{"formula": "O4 Si1 Sr2", "sg": "No. 139", "xc": "TM", "unit cell volume [Å³]": 169.0, "number of atoms in the cell": 14}
{"formula": "Pb6 S2 Se1 Te3", "sg": "No. 157", "xc": "DFT (PBE)", "unit cell volume (Z = 1) [Å³]": 481.1}
{"formula": "ScHf4TaGe4", "sg": "Pm", "xc": "r2SCAN meta-GGA", "unit cell volume (Z = 1) [Å³]": 184.5}
{"formula": "Ba4 Br2 Ge1 Se1", "sg": "No. 10", "xc": "r2SCAN+rVV10", "unit cell volume (8 atoms) [Å³]": 305.9}
{"formula": "MgNiGe", "sg": "P4/nmm", "xc": "r2SCAN+rVV10", "unit cell volume (Z = 2) [Å³]": 92.46, "volume per atom [Å³]": 15.41}
{"formula": "N3 V5 W1", "sg": "No. 156", "xc": "MACE-MPA-0 (machine-learned potential)", "unit cell volume [Å³]": 96.32, "number of formula units Z": 1}
{"formula": "Eu2BiNbO6", "sg": "C2/m", "xc": "r2SCAN meta-GGA", "unit cell volume [Å³]": 291.8, "number of formula units Z": 2}
{"formula": "pilsenite (Bi4Te3)", "sg": "No. 166", "xc": "DFT-LDA", "unit cell volume (hexagonal axes) [Å³]": 693.0, "number of atoms in the cell": 21}
{"formula": "Ce1 Fe1 Ga2", "sg": "No. 63", "xc": "r2SCAN+rVV10", "unit cell volume (16 atoms) [Å³]": 283.5}
{"formula": "Mn3RhIr12", "sg": "P4/mmm", "xc": "r2SCAN meta-GGA", "unit cell volume [Å³]": 223.4, "number of atoms in the cell": 16, "volume per atom [Å³]": 13.96}
{"formula": "Cu1 P1 Ru1", "sg": "No. 216", "xc": "PET-OMat-S (machine-learned potential)", "unit cell volume [Å³]": 163.9, "number of formula units Z": 4, "volume per atom [Å³]": 13.66}
{"formula": "Ga3N2Sb", "sg": "P3m1", "xc": "MACE-MPA-0 (machine-learned potential)", "unit cell volume [Å³]": 204.6, "number of formula units Z": 2, "volume per atom [Å³]": 17.05}